Simulation summary

## Ag2In2SeS3 (space group C2), (11-1) surface
r2SCAN+rVV10 results
surface energy: 0.54 J/m²